[PET-OMat-S (machine-learned potential)] hexagonal MoAlB₄ in P6/mmm: cell volume V (6 atoms) = 51.72 Å³
[DFT-PBEsol] tetragonal Ag₂Cu₅Al in I4/mmm: cell volume (16 atoms) = 209.5 Å³
[r²SCAN+rVV10] rhombohedral Pt₃AuBi₈ in R3̄: unit cell volume (hexagonal axes, 36 atoms) = 938.2 Å³, volume per atom = 26.06 Å³
[r²SCAN+rVV10] tetragonal RbMg₄P₃ in P4/mmm: unit-cell volume (Z = 1) = 191.8 Å³, volume per atom = 23.98 Å³
[DFT (r2SCAN)] tetragonal Sn₄GeTe₅ in I4/mmm: volume of the conventional unit cell (20 atoms) = 624.6 Å³
[DFT (r2SCAN)] wurtzite-derived Mg2SbN3 in Cmc21: volume of the conventional unit cell (24 atoms) = 324.0 Å³
[DFT-PBE] CoAl7 in Pmmm: unit cell volume (Z = 1) = 120.5 Å³
[r²SCAN+D3(BJ)] orthorhombic Rb₂SnO₂ in P2₁2₁2₁: unit cell volume (20 atoms) = 474.7 Å³
[vdW-DF-C09] monoclinic Na₂H₂OSe in Pm: volume of the unit cell = 93.63 Å³, number of atoms in the cell = 6
[DFT (LDA)] hexagonal CaCuN in P6₃/mmc: unit cell volume (Z = 2) = 75.53 Å³
[N12] CaPt3Ga4 in P4/mmm: unit cell volume = 145.6 Å³, number of atoms in the cell = 8
[r²SCAN+rVV10] tetragonal CuCd₂InS₄ in I4̄2m: unit cell volume (Z = 2) = 366.1 Å³
[PET-MAD-S 1.6 (machine-learned potential)] tetragonal SnGe₂Te₃ in I4/mmm: unit cell volume = 344.5 Å³, number of atoms in the cell = 12
[DFT (r2SCAN)] ZnO in P42/mnm: unit cell volume = 98.72 Å³, number of atoms in the cell = 8, volume per atom = 12.34 Å³
[DFT (r2SCAN)] sternbergite (AgFe₂S₃): unit cell volume (48 atoms) = 988.3 Å³
[PET-OMat-S (machine-learned potential)] orthorhombic Cu₂HgZrSe₂Te₂ in Fmm2: cell volume V = 891.8 Å³, number of formula units Z = 4, volume per atom = 27.87 Å³